Calculated properties

Formula, Space group, System, Functional, Remark, Result
AlZn2AgLa4, C2/m, ordered variant in C2/m, BEEF-vdW, doubtful: it includes the strain energy of another functional's geometry, E_f -0.31 eV atom⁻¹
InRbPo(001) surface, Cmcm, t_film = 8.3 Å, HSE06, doubtful: it includes the strain energy of another functional's geometry, surface energy 0.26 J/m²
YRbS2, R-3m, "[11-20], [0001] shear strain component = +3.6%", HSE06@PBE, -, theoretical Eg^dir 4.057 eV
Li2CaZrS4, P2/m, -, r²SCAN + SOC, -, VB spin splitting 0.00 meV; linear-in-k valence-band spin-splitting parameter 0.00 eV Å; conduction-band spin splitting 0.00 meV; spin-splitting coefficient αCB 0.00 eV Å
perovskite TiSmO3, -, -, r²SCAN+U, -, valence band edge splitting ΔEv between spin channels 3.12 eV; spin splitting between the conduction band edges 0.51 eV
AuAgK2F6, I4/mmm, -, r2SCAN, -, formation energy relative to the convex hull 67 meV atom⁻¹; E_coh 3.27 eV atom⁻¹; density 4.71 g cm⁻³; ΔHf (incl. SOC) -1.946 eV atom⁻¹
Hf5Te4, I4/m, "[001], [100] shear strain component = +1.5%", LDA, -, density of states N(E) averaged over approximately EF ± 0.2 eV 0.559 states/eV per atom
LiBiF6 (lithium hexafluorobismuthate), R-3, -, r2SCAN, -, 6s orbital population per Bi atom (occupied states) 0.9; occupied Bi 6s band centre relative to the VBM -7.40 eV; 6p orbital population per Bi atom (occupied states) 0.8; occupied Bi 6p band centre relative to the VBM -2.95 eV; 2p orbital population per F atom (occupied states) 5.6; occupied F 2p band centre relative to the VBM -1.00 eV